First-principles data

1. C$_{20}$H$_{10}$BF$_2$N$_3$S$_4$ [P-1]: r²SCAN+rVV10 formation energy -0.1 eV atom⁻¹
2. Nb$_6$TaMo$_4$Ti [Immm]: PBEsol formation energy -0.1 eV atom⁻¹
3. ZrCu$_3$NiGa [R3m]: r2SCAN formation energy -0.3 eV atom⁻¹
4. CoNb$_3$Se$_6$ [P6$_3$22]: r2SCAN formation energy -0.9 eV atom⁻¹
5. Na$_2$RhO$_2$F [P-3m1]: WC (remark: doubtful: it includes the strain energy of another functional's geometry) formation energy -1.6 eV atom⁻¹
6. La$_3$Ir$_2$Ga$_3$ [C2/m]: r2SCAN formation energy -0.8 eV atom⁻¹
7. Sn$_2$Ge$_3$ [Imm2]: SOGGA11 formation energy 0.0 eV atom⁻¹
8. Ni5SnAs2 [I4/mmm]: r2SCAN formation energy 0.0 eV atom⁻¹
9. Zn$_2$Si$_2$SbP$_3$ [C2]: r2SCAN formation energy -0.3 eV atom⁻¹
10. Ba3La [Cmmm]: HSE06 formation energy 0.1 eV atom⁻¹
11. Rb$_3$TaCO$_8$ [Cm]: r2SCAN formation energy -1.9 eV atom⁻¹
12. ScW [P4/nmm]: r2SCAN formation energy 0.1 eV atom⁻¹
13. YMg$_2$Ge$_2$ [I4/mmm]: r2SCAN formation energy -0.5 eV atom⁻¹
14. Ti$_3$Fe$_3$As$_2$P [P-6]: PBEsol formation energy -0.9 eV atom⁻¹
15. Bi$_3$SbTe$_6$ [P2$_1$/m]: r2SCAN formation energy -0.2 eV atom⁻¹
16. ScHfPt$_4$Ge$_2$ [Amm2]: r2SCAN formation energy -1.0 eV atom⁻¹